DFT results

KLiTe (P-6m2) by BLYP → unit cell volume (Z = 1) 101.9 Å³
galena (lead monosulfide) (#225) by PBEsol → unit cell volume 205.4 Å³, number of atoms in the cell 8
R8 Si (R-3) by Tersoff (force field) → unit cell volume (hexagonal axes, 24 atoms) 436.7 Å³, volume per atom 18.19 Å³
B20 NiSi (P213) by LDA → unit cell volume 87.55 Å³, number of formula units Z 4, volume per atom 10.94 Å³
Na2P2S6 (P21/m) by r2SCAN → unit cell volume 482.0 Å³, number of formula units Z 2, volume per atom 24.10 Å³
C3 Hf2 N1 Nb1 Sc1 (#160) by r2SCAN → unit cell volume (hexagonal axes, Z = 3) 285.8 Å³
Ba1 F6 In1 Li1 Zn1 (#216) by r2SCAN → unit cell volume 538.8 Å³, number of formula units Z 4
Y3InAg2 (P-3m1) by PET-OMAD-S (machine-learned potential) → unit cell volume (Z = 1) 143.2 Å³
NiAs-type MgTe (P63/mmc) by LDA+SOC → unit cell volume 100.6 Å³, number of atoms in the cell 4
zincblende boron monophosphide (#216) by PET-OMAD-S (machine-learned potential) → unit cell volume 92.30 Å³, number of atoms in the cell 8, volume per atom 11.54 Å³
Cd1 Te4 Zn3 (#38) by PBEsol → unit cell volume 496.4 Å³, number of formula units Z 2, volume per atom 31.03 Å³
PtPb4 (Ccce) by PBEsol → unit cell volume 535.8 Å³, number of formula units Z 4
Co2 S6 Ta9 (#189) by r2SCAN → unit cell volume (Z = 1) 302.9 Å³
indium(II) telluride (#12) by r²SCAN+D3(BJ) → unit cell volume 856.9 Å³, number of formula units Z 12, volume per atom 35.70 Å³
Pb2OSe (P4/nmm) by BEEF-vdW → unit cell volume (8 atoms) 209.7 Å³, volume per atom 26.21 Å³
B1 Ga4 P4 Sb1 (#160) by r2SCAN → unit cell volume (hexagonal axes, 30 atoms) 602.7 Å³